Compound & Symmetry & Case & Theory & Formation energy with the Fermi level at midgap [eV] \\
\hline
CdCu2GeSe2S2 & No. 5 & Al atom occupying a Ge lattice site (AlGe), in the growth that favours it most & r2SCAN with HSE06 band edges & 0.59 \\